Calculated properties

Rh2ZnGa (P4/mmm)
functional: HSE12s
unit cell volume (4 atoms): 53.15 Å³

tetragonal Ta3Mo4 (I4mm)
functional: EAM (force field)
volume of the unit cell: 231.4 Å³
number of formula units Z: 2

trigonal MgCu7S5Se3 (P3m1)
functional: PBEsol
unit cell volume (16 atoms): 296.2 Å³

monoclinic NbOCl2 (C2)
functional: vdW-DF-cx
volume of the conventional unit cell (16 atoms): 328.5 Å³

tetragonal Mn5AuSn2 (P4/mmm)
functional: r²SCAN
cell volume: 138.3 Å³
number of formula units Z: 1

tetragonal Li3InN2 (I41/amd)
functional: PET-OMat-S+D3(BJ) (machine-learned potential)
unit-cell volume (Z = 8): 532.6 Å³
volume per atom: 11.10 Å³

tetragonal NpIr2Sn2 (P4/nmm)
functional: r²SCAN
unit cell volume (10 atoms): 213.4 Å³

tetragonal ordered Sn0.5Ge1.5C3 (I-4m2)
functional: r²SCAN
volume of the conventional unit cell (20 atoms): 229.3 Å³

rhombohedral SrCAs2 (R-3m)
functional: r²SCAN
cell volume (hexagonal axes, 12 atoms): 408.7 Å³

tetragonal TbNi2Ge2 (I4/mmm)
functional: r²SCAN
unit cell volume: 159.1 Å³
number of atoms in the cell: 10

tetragonal Li5Ru6Rh4Si5 (I4/mmm)
functional: r²SCAN
conventional cell volume (Z = 2): 476.8 Å³

orthorhombic In2GeS (Pmn21)
functional: PBEsol
unit-cell volume (Z = 2): 220.3 Å³

triclinic MgNi3O6 (P-1)
functional: r²SCAN
cell volume V (20 atoms): 202.8 Å³
volume per atom: 10.14 Å³

monoclinic Ca4V2O9 (P21/c)
functional: r2SCAN+U
unit cell volume (60 atoms): 852.6 Å³

trigonal Zr2Ni3Si4 (P-3m1)
functional: MACE-MPA-0 (machine-learned potential)
unit-cell volume (Z = 1): 138.9 Å³

tetragonal Mg4ScAg (P4/mmm)
functional: SCAN
unit-cell volume (Z = 1): 125.8 Å³
volume per atom: 20.96 Å³

orthorhombic CsYMgTe3 (Cmcm)
functional: r2SCAN+rVV10
cell volume V (Z = 4): 890.4 Å³

orthorhombic RbAg3O2 (Cccm)
functional: r²SCAN
unit cell volume: 559.4 Å³
number of atoms in the cell: 24

orthorhombic MoPdRh7 (Imm2)
functional: MACE-MPA-0 (machine-learned potential)
volume of the unit cell (Z = 2): 260.9 Å³

tetragonal CdZnO2 (P-4m2)
functional: LDA
unit cell volume: 53.94 Å³
number of formula units Z: 1
volume per atom: 13.48 Å³

monoclinic NiAgRu3 (Cm)
functional: PBEsol
conventional cell volume: 135.2 Å³
number of atoms in the cell: 10

triclinic Rb3Na2Gd5O10 (P-1)
functional: r²SCAN
unit cell volume: 336.8 Å³
number of atoms in the cell: 20
volume per atom: 16.84 Å³

tetragonal CuSc3P2Te2 (P-4m2)
functional: HISS
volume of the unit cell: 211.7 Å³
number of formula units Z: 1
volume per atom: 26.47 Å³

cubic Mg2RuH6 (Fm-3m)
functional: HSE06
cell volume V: 285.8 Å³
number of atoms in the cell: 36

tetragonal Ti2Au2AlGa (P-4m2)
functional: HSE06
unit cell volume: 110.6 Å³
number of formula units Z: 1

InAs
functional: LDA
cell volume V: 219.1 Å³
number of formula units Z: 4

orthorhombic Rb2RhH5 (Cmcm)
functional: r²SCAN
unit cell volume: 634.6 Å³
number of formula units Z: 4
volume per atom: 19.83 Å³

monoclinic InSb2Ga6Al3P12 (C2)
functional: PET-OMAD-S (machine-learned potential)
unit cell volume: 1033 Å³
number of formula units Z: 2

tetragonal ReRu2Sb (I4/mmm)
functional: LDA
cell volume (8 atoms): 120.9 Å³

B19 TiPt (Pmma)
functional: HSEsol
unit-cell volume (Z = 2): 60.04 Å³
volume per atom: 15.01 Å³

cubic Sn3SiGe4 (P-43m)
functional: GFN1-xTB (tight binding)
volume of the conventional unit cell: 213.3 Å³
number of formula units Z: 1

tetragonal Y5Ni2Pb (I4/mcm)
functional: r²SCAN
volume of the unit cell (Z = 4): 798.7 Å³